First-principles data

GGA-PBEsol run on chalcopyrite copper aluminum ditelluride (remark: without LO-TO splitting) finished: highest zone-center phonon = 316 cm-1
r²SCAN run on Nd3Ga5O12 (Ia-3d, cubic) finished: bulk over shear modulus = 2.03, longitudinal sound speed = 6.55 km/s, transverse sound speed = 3.57 km/s, mean sound speed = 3.98 km/s, Debye temperature = 514 K, minimum lattice thermal conductivity = 1.4 W/(m K) [measured: longitudinal speed of sound = 6.487 km/s (garnet, cubic, 293 K, Hill average of single-crystal constants, ultrasonic pulse), transverse speed of sound = 3.554 km/s (garnet, cubic, 293 K, Hill average of single-crystal constants, ultrasonic pulse), Debye temperature = 512.2 K (garnet, cubic, 293 K, from elastic constants, Hill average of single-crystal constants, ultrasonic pulse)]
r²SCAN with HSE06 band edges run on orthorhombic lithium hexafluoroaluminate, O replacing F, Wyckoff site 4a, (x, y, z) = (0.01, 0.41, 0.66), atomic chemical potentials minimizing the defect formation energy finished: formation energy with Fermi level in mid gap = 1.16 eV
r²SCAN run on Ca2Ir3O8 (C2/m, monoclinic) finished: mean Bader charge (Ca) = 1.64 e, mean Bader charge (Ir) = 1.72 e, mean Bader charge (O) = -1.05 e
r²SCAN+rVV10 run on K3Nb2Se11 (P21/c, monoclinic) finished: mean Bader basin volume (K) = 21.9 Å³, mean Bader basin volume (Nb) = 13.3 Å³, mean Bader basin volume (Se) = 32.6 Å³
r²SCAN run on La3PdSn2 (Pnma, orthorhombic) finished: magnetic moment = 0.2 μB/atom
PBEsol with spin–orbit coupling run on LaRhIr (Imma, orthorhombic) finished: plasma energy (a) = 2.6 eV, plasma energy (b) = 2.5 eV, plasma energy (c) = 2.4 eV
r²SCAN run on La4Rh3Au (Pmm2, orthorhombic) finished: volume = 25 Å³/atom
r²SCAN run on Mg3ZnO4 (P4/mmm, tetragonal), (111) slab, MgO termination above MgO and MgO, from the bulk band edges finished: surface ionization energy = 4.7 eV
r²SCAN+rVV10 run on Tl2CdBr4 (Pbam, orthorhombic) finished: hole mass (along c) = 0.87 m_e, hole mass (along a) = 2.5 m_e, hole mass (along b) = 3.6 m_e
TM run on NbMnC (P-62m, hexagonal) finished: formation energy = -0.4 eV/atom
r²SCAN run on Sc2IrPt3Si4 (P-4m2, tetragonal) finished: electrons per atom (filled shells, Si 3p) = 2.9, band centre from the Fermi level (filled shells, Si 3p) = -4.65 eV